Simulation summary

| formula | symmetry | theory | density of states at the Fermi level [per eV per atom] |
|---|---|---|---|
| tetragonal NiRhSn$_{4}$ | P4/mmm, #123 | r2SCAN | 0.38 |
| rhombohedral Sc$_{3}$Pd$_{4}$Cu | R$\bar{3}$m, #166 | r2SCAN | 0.61 |
| HfPdAu4 | C2/m | r2SCAN | 0.30 |
| orthorhombic MgZr$_{2}$ | Cmcm, #63 | r2SCAN | 0.69 |
| hexagonal Mg$_{2}$WB$_{6}$ | P6/mmm, #191 | r2SCAN | 0.16 |
| monoclinic Th$_{3}$Au$_{2}$Si$_{4}$ | C2/m, #12 | r2SCAN | 0.26 |
| Co3CuN | Pm-3m | r2SCAN | 0.34 |
| orthorhombic CoNiGa$_{2}$ | Cmcm, #63 | r2SCAN | 0.24 |
| tetragonal FrPbSn | P4/nmm, #129 | r2SCAN | 0.23 |
| tetragonal MgZr$_{2}$Pd$_{2}$ | P4/mbm, #127 | r2SCAN | 0.57 |
| tetragonal TbV$_{4}$Fe$_{8}$ | I4/mmm, #139 | r2SCAN | 0.54 |
| orthorhombic La$_{6}$CoBi$_{2}$ | Amm2, #38 | r2SCAN+rVV10 | 0.62 |
| orthorhombic Cr$_{2}$MnRu | Pmmm, #47 | r2SCAN | 0.63 |
| Sr5Pd2Ag | I4/mcm | r2SCAN | 0.70 |
| rhombohedral Rh$_{2}$IrPt | R$\bar{3}$m, #166 | r2SCAN | 1.23 |
| Chevrel-phase YMo$_{6}$S$_{8}$ | R$\bar{3}$, #148 | r2SCAN | 0.37 |
| tetragonal Co$_{2}$Pt$_{3}$ | I4/mmm, #139 | r2SCAN | 0.68 |
| C14 Laves phase KAu2 | P63/mmc | r2SCAN | 0.22 |
| monoclinic Ag$_{2}$Mn$_{3}$S$_{6}$ | C2/m, #12 | r2SCAN | 0.15 |
| orthorhombic PuWC$_{2}$ | Pnma, #62 | r2SCAN | 0.20 |
| SrLa5Mg4 | P4/mmm | r2SCAN | 0.80 |
| orthorhombic Sc$_{3}$S | Cmcm, #63 | r2SCAN | 0.69 |
| monoclinic FeNi$_{4}$Cu$_{2}$ | C2/m, #12 | r2SCAN | 0.86 |
| rhombohedral Bi$_{2}$SbAs | R3m, #160 | r2SCAN+rVV10 | 0.16 |
| hexagonal Sc$_{3}$NiPd$_{2}$Sn$_{3}$ | P$\bar{6}$2m, #189 | r2SCAN | 0.26 |
| orthorhombic LaYAlSi | Amm2, #38 | r2SCAN | 0.51 |
| orthorhombic Y$_{2}$GaSn | Amm2, #38 | r2SCAN | 0.64 |
| BaPd9Ge2 | I41/amd | r2SCAN | 0.35 |
| Ce4UO10 | I4/m | r2SCAN+U | 0.51 |
| tetragonal Sr$_{10}$As$_{4}$O$_{3}$ | I4/mmm, #139 | r2SCAN+rVV10 | 0.36 |
| tetragonal ZrNiGe$_{2}$ | P4/nmm, #129 | r2SCAN | 0.54 |
| rhombohedral SrCa$_{2}$PdPt$_{6}$B$_{2}$ | R$\bar{3}$m, #166 | r2SCAN | 0.20 |